Task: estimate the r2SCAN+rVV10 result for hexagonal Ti(0001) on top of cubic NaBr(100), lattice match 2 (remark: this method failed a lab check: work of separation).
Answer: work of separation 0.581 J m-2

Task: estimate the r2SCAN+rVV10 result for scheelite-type HfGeO4(001) on top of monoclinic ZnSiO3(110).
Answer: work of separation 0.906 J m-2, shortest distance across the interface 1.98 Å and potential step due to the interface dipole 0.0293 eV

Q: What does r2SCAN+rVV10 give for P63mc BeO(10-10) on C2/c Ta2O5(110)?
A: The work of separation is 0.917 J m-2, the shortest distance across the interface is 1.63 Å and the potential step due to the interface dipole is 0.127 eV.

Q: What does r2SCAN+rVV10 give for rhombohedral Sb2TeSe2(0001) on top of hexagonal CdS(0001)A?
A: The work of separation is 0.37 J m-2 and the shortest distance across the interface is 3.20 Å.

Q: What does r2SCAN+rVV10 give for α-Ti3SiC2(0001) on top of cubic Cu3VS4(110) (remark: this method failed a lab check: work of separation)?
A: The work of separation is 3.10 J m-2.

Q: What does r2SCAN+rVV10 give for monoclinic Ga4GeO8(001) on top of zinc-blende AlSb(110)?
A: The work of separation is 1.97 J m-2, the shortest distance across the interface is 1.74 Å and the potential step due to the interface dipole is 0.69 eV.

Q: What does r2SCAN+rVV10 give for a film of Na(110) on Ta-terminated tungsten carbide-structured TaN(10−11)?
A: The work of separation is 1.37 J m-2, the W_adh (upper limit 2 × metal surface energy) is 0.53 J m-2, the equilibrium wetting angle θ_eq is 0 deg and the interfacial separation is 2.79 Å.

Task: estimate the r2SCAN+rVV10 result for a film of Ta(110) on Al-terminated Ti2AlC(0001).
Answer: work of separation 4.16 J m-2, W_adh (upper limit 2 × metal surface energy) 4.16 J m-2, equilibrium wetting angle θ_eq 63.0 deg and interfacial separation 2.27 Å

Task: estimate the r2SCAN+rVV10 result for Sr(111) on Ta2C(0001) (anti-CdI2 structure).
Answer: work of separation 2.13 J m-2, W_adh (upper limit 2 × metal surface energy) 0.86 J m-2, equilibrium wetting angle θ_eq 0 deg and interfacial separation 3.03 Å

Q: What does r2SCAN+rVV10 give for a film of Ni(001) on YTaO4(−111) (remark: this method failed a lab check: a work of adhesion's change between two substrates)?
A: The work of separation is 1.41 J m-2, the W_adh (upper limit 2 × metal surface energy) is 1.41 J m-2 and the equilibrium wetting angle θ_eq is 121 deg.

Q: What does r2SCAN+rVV10 give for α-Ge3N4(10-10) on top of cubic SrZrO3(110)?
A: The work of separation is 1.90 J m-2, the shortest distance across the interface is 1.71 Å and the potential step due to the interface dipole is -0.188 eV.

Task: estimate the r2SCAN+rVV10 result for cubic CaS(100) on top of tetragonal BaTiO3(100).
Answer: work of separation 1.78 J m-2, shortest distance across the interface 2.43 Å and potential step due to the interface dipole -0.266 eV